r2SCAN gives In2AuAg in Amm2 a conventional cell volume of 168.7 Å³, a number of formula units Z of 2 and a volume per atom of 21.08 Å³.
r2SCAN predicts that Be4ZnTe5 in I-4 has a cell volume of 474.6 Å³, a number of atoms in the cell of 20 and a volume per atom of 23.73 Å³.
PBE gives RuLaSi in P4/nmm a unit cell volume of 129.9 Å³ and a number of atoms in the cell of 6.
SevenNet-0 (machine-learned potential) gives Ni4Cr in I4/m a unit-cell volume (Z = 2) of 108.7 Å³.
r²SCAN+rVV10 predicts that CsAt in Fm-3m has a volume of the conventional unit cell of 480.4 Å³ and a number of atoms in the cell of 8.
r²SCAN+rVV10 gives H4Si9O16 in I-4 a volume of the conventional unit cell of 883.3 Å³ and a number of atoms in the cell of 58.
r2SCAN predicts that Cs2O in Fm-3m has a unit cell volume (Z = 4) of 371.3 Å³ and a volume per atom of 30.94 Å³.
r2SCAN predicts that RuV in Cmmm has a unit cell volume of 106.8 Å³ and a number of atoms in the cell of 8.
AM05 gives InAuPtSr in R3m a unit-cell volume (hexagonal axes) of 289.6 Å³ and a number of atoms in the cell of 12.
r²SCAN+rVV10 gives C6H12O4 in P2/c a volume of the conventional unit cell (44 atoms) of 344.5 Å³ and a volume per atom of 7.830 Å³.
r²SCAN0 predicts that Hf3AgBa16O24 in P-1 has a conventional cell volume (Z = 1) of 791.1 Å³ and a volume per atom of 17.98 Å³.
PBEsol predicts that In10Al2Fe9 in C2 has a cell volume V of 686.5 Å³ and a number of formula units Z of 2.